Simulation summary

Q: What does sX-LDA give for S in I4/mmm, No. 139?
A: The unit-cell volume is 84.07 Å³ and the number of atoms in the cell is 4.